Calculated properties

ZnMnAl4Se8 [C2, No. 5] / DFT (r2SCAN) / elastic constant C11: 75.8 GPa / elastic constant C12: 34.1 GPa / elastic constant C13: 12.9 GPa / elastic constant C22: 64.7 GPa / elastic constant C23: 34.1 GPa / elastic constant C33: 75.9 GPa
TlCeCoF6 [P-31c] / hybrid DFT (HSE06) / magnitude of the largest Co magnetic moment within atomic spheres: 2.66 Bohr magnetons / magnitude of the largest Ce magnetic moment within atomic spheres: 0.94 Bohr magnetons
KOH·H2O [P21/c] / DFT (r2SCAN) / maximum phonon frequency: 3683 1/cm / highest long-wavelength LO phonon frequency ω_LO: 3683 1/cm / average phonon wavenumber: 956 1/cm / Θ_D from the first moment of the phonon DOS: 1835 K / largest phonon band gap: 889 1/cm / zero-point energy: 177.9 meV/atom
Bi3Te2S [P-3m1] / r2SCAN+rVV10, from the Fermi surface / mean plasma frequency: 0.32 eV
Y3GaO6 [Cmc21, No. 36] / DFT (r2SCAN) / hole polaron coupling constant α: 4.8 / Frohlich parameter (electron): 1.8
beta-Ga2O3, complex of a Ga monovacancy and S replacing O (V_Ga–S_O) / hybrid DFT (HSE06) (remark: S_O–v_Ga can rearrange into a lower defect; v_Ga can rearrange into a lower defect) / binding energy (Fermi level at the conduction band minimum, positive if bound): 0.64 eV / binding energy (neutral defects, positive if bound): 4.09 eV
NiRuRh [Imm2, No. 44] / DFT (r2SCAN) / ε_1 at 633 nm: -33 / ε_2 at 633 nm: 40
Ti3SnH2 [Ama2, No. 40] / DFT (r2SCAN) / average Bader volume of Ti: 12.2 Å3 / average Bader volume of Sn: 27.9 Å3 / average Bader volume of H: 5.8 Å3
YFe3Si2 [P63/mmc] / r2SCAN + spin-orbit coupling / μ₀M_spin: 0.77 T
Ca8Au2Sn [C2/m, No. 12] / DFT (r2SCAN) / reflectivity (450 nm): 53 % / reflectivity (550 nm): 55 % / reflectivity (633 nm): 61 % / reflectivity (650 nm): 61 %
amorphous Hf0.35Al0.23Si0.22Zr0.2O1.89 / r2SCAN+rVV10 (remark: a learned potential made the glass) / density ρ: 5.714 g/cc / elastic modulus (E): 119.544 GPa / mean coordination of the cations: 5.421 / mean bond length: 1.971 Å / formation energy: -3.404 eV per atom
Pd6GeSb [P4/mmm, No. 123] / DFT (r2SCAN) / nearest-neighbour Pd–Ge distance: 2.75 Å / minimum Pd–Pd interatomic distance: 2.75 Å / nearest-neighbour Pd–Sb distance: 2.81 Å
V4Zn [I4/mmm, No. 139] / DFT (r2SCAN) / interband ε_2 at 0.5 eV: 74 / interband ε_2 at 0.75 eV: 48 / interband ε_2 at 1 eV: 43 / interband ε_2 at 1.25 eV: 37 / interband ε_2 at 1.5 eV: 29 / interband ε_2 at 2 eV: 24
Sr3RhAmO6 [R-3c, No. 167] / DFT (r2SCAN) / maximum spin moment within an atomic sphere: 5.37 Bohr magnetons
ZnBeTe2 [I-42d, No. 122] / DFT (r2SCAN) / computed min. direct gap: 2.47 eV
Mg5S4Te [I-4m2], +2% biaxial strain in the (001) plane / r2SCAN+D3(BJ)-ATM / computed bandgap: 2.5 eV
PbZr0.75Ti0.25O3/SrZrO3 on SrZrO3(001) / a dielectric-dependent hybrid + spin-orbit coupling (remark: this method failed a lab check: barrier for electrons) / ΔE_c (second layer relative to the first layer): 1.358 eV
BeAg2GeTe4 [I-42m, No. 121] / DFT (PBEsol) / atomic volume: 28 Å3/atom
Na2MgGeO4 [I-4] / DFT (r2SCAN) / magnetic moment per atom: 0.0 μB/atom
Ni2PdB [Cmcm, No. 63] / DFT (r2SCAN) / rigidity modulus: 61.9 GPa / elastic modulus (E): 170 GPa / Poisson ratio: 0.38 / density ρ: 9.49 g/cc / inverse volume compressibility: 224 GPa / universal anisotropy factor A_U: 3.8
Rh3NiGa2 [P-3m1, No. 164], under +1.5% shear between [0001] and [11-20] / DFT (r2SCAN) (remark: doubtful: two programs disagree under PBEsol) / spin polarisation in the vicinity of the Fermi level: -61.19 %
MoNi2Cu [P4/mmm, No. 123] / PET-OMat-S (machine-learned potential) / atomic volume: 12 Å3/atom
Y6Ag5Al [Cmmm, No. 65] / DFT (r2SCAN) / reflectivity (450 nm): 38 % / reflectivity (550 nm): 46 % / reflectivity (633 nm): 49 % / reflectivity (650 nm): 50 %
SrMnRuGe2 [I-4m2, No. 119] / DFT (r2SCAN) / average imaginary part of the interband relative permittivity (800–2500 nm): 17
Rh4ZnAl3 [Pmmm, No. 47] / DFT (r2SCAN) / average Rh Bader charge: -1.67 e / average Zn Bader charge: 0.46 e / average Al Bader charge: 2.08 e
Na2ZnSi3O8 [P21, No. 4] / DFT (r2SCAN) / elastic constant C11: 100 GPa / elastic constant C12: 38.3 GPa / elastic constant C13: 39.3 GPa / elastic constant C22: 104 GPa / elastic constant C23: 13.2 GPa / elastic constant C33: 87.1 GPa
Mg3BN3 [P4/mmm, No. 123], Li replacing Mg (Li_Mg), 2h position, fractional coordinates 0.5, 0.5, 0.26, optimal growth conditions for forming this defect / r2SCAN with HSE06 band edges (remark: further charges may be stable) / formation energy with the Fermi level at midgap: 0.52 eV
C14H10F4I2N6 [P21/c, No. 14] / r2SCAN+rVV10 / atomic volume: 12 Å3/atom
YCl4 [C2/m, No. 12] / r2SCAN+rVV10 / hull distance: 57 meV/atom / crystal binding energy relative to isolated atoms: 4.07 eV per atom / density ρ: 2.26 g/cc
Ba2Ir3O8 [R-3m] / DFT (r2SCAN) (remark: the magnetic order is undecided) / magnetic moment per atom: 0.0 μB/atom
Y8Ge3Te4Se [R-3m, No. 166] / r2SCAN+rVV10 / principal EFG component V_zz at the Ge site: -0.95 ×10²¹ V/m² / EFG asymmetry (Ge): 0.71 / magnitude of the Ge quadrupole coupling constant: 4.52 MHz / position of the highest-frequency peak in the germanium NQR spectrum: 0.722 MHz / principal EFG component V_zz at the Se site: 0.65 ×10²¹ V/m² / EFG asymmetry (Se): 0.00
Ti4CuInC2 [P-6m2, No. 187] / DFT (r2SCAN) / Drude plasma frequency: 3.29 eV / root-mean-square Fermi velocity: 3.58 ×10⁵ m/s / resistivity–mean free path product (ρλ): 18.1 ×10⁻¹⁶ Ω m² / smallest principal plasma frequency: 1.46 eV / max. plasma freq.: 3.90 eV / resistivity scaling figure of merit ρλ for the best axis: 13.3 ×10⁻¹⁶ Ω m²